{"compound": "pyrochlore lead metastannate", "method": "DFT-r2SCAN", "shear modulus [GPa]": 58.2, "Young's modulus [GPa]": 153, "Poisson ratio": 0.31, "density [g/cm³]": 8.29, "hydrostatic bulk modulus [GPa]": 137, "universal anisotropy index": 0.04, "experiment": "PbSnO3 (phase not stated): density = 8.1 g/cm³"}
{"compound": "CsAu3Se2", "space_group": "P-3m1", "method": "r²SCAN+rVV10", "shear modulus [GPa]": 8.0, "Young's modulus [GPa]": 21.1, "Poisson ratio": 0.32, "density [g/cm³]": 8.33, "hydrostatic bulk modulus [GPa]": 18.4, "universal anisotropy index": 3.5}
{"compound": "Gd4Te7", "space_group": "Pban, No. 50", "method": "DFT-r2SCAN", "shear modulus [GPa]": 31, "Young's modulus [GPa]": 78}
{"compound": "SrZrTeO6", "space_group": "P-31c, No. 163", "method": "DFT-r2SCAN", "shear modulus [GPa]": 44.7, "Young's modulus [GPa]": 116, "Poisson ratio": 0.30, "density [g/cm³]": 5.00, "hydrostatic bulk modulus [GPa]": 82.7, "universal anisotropy index": 1.1}
{"compound": "SiNCl", "space_group": "Pca21", "method": "r²SCAN+rVV10", "shear modulus [GPa]": 30.1, "Young's modulus [GPa]": 71.6, "Poisson ratio": 0.19, "density [g/cm³]": 2.47, "hydrostatic bulk modulus [GPa]": 27.0, "universal anisotropy index": 8.7}
{"compound": "La3Ag4P4O2", "space_group": "I4/mmm, No. 139", "method": "DFT-r2SCAN", "shear modulus [GPa]": 38.4, "Young's modulus [GPa]": 99.7, "Poisson ratio": 0.30, "density [g/cm³]": 6.69, "hydrostatic bulk modulus [GPa]": 81.1, "universal anisotropy index": 0.28}
{"compound": "Cr2GaN", "space_group": "P63/mmc", "method": "DFT-r2SCAN", "shear modulus [GPa]": 111, "Young's modulus [GPa]": 268, "Poisson ratio": 0.21, "density [g/cm³]": 6.70, "hydrostatic bulk modulus [GPa]": 151, "universal anisotropy index": 0.09, "experiment": "density = 6.82 g/cm³ (hexagonal, calculated from lattice parameters)"}
{"compound": "Fe4O5F3", "space_group": "P1", "method": "r²SCAN+U", "shear modulus [GPa]": 65.9, "Young's modulus [GPa]": 172, "Poisson ratio": 0.30, "density [g/cm³]": 4.64, "hydrostatic bulk modulus [GPa]": 132, "universal anisotropy index": 1.7}